Computed values

Compound, Symmetry, System, Theory, Remark, Electron effective mass [m₀]
InF, Pbcm, -, r2SCAN+rVV10, -, 0.32
RbTlCu2H4, F-43m, on the lattice of RbKCu2H4, r2SCAN-L, -, 0.40
Ba3SrGe2Se8, Pm, -, LDA, -, 0.34
GaAl₃BAs₅, "R3m, no. 160", -, PBEsol, doubtful: the gap is so narrow that the bands may be inverted, 0.08
SrEuVO2Br2, I4mm, -, r2SCAN+U, -, 0.85
CdHgMg₄S₂Te₃Se, "Cm, no. 8", 2/2 superlattice, optB88-vdW, -, 0.12
C7H7NO6Zn, C2/c, -, r2SCAN+rVV10, -, 3.80
RbKCdO₂, "I4mm, no. 107", (001) plane strained biaxially by +1.5%, PBEsol, -, 0.65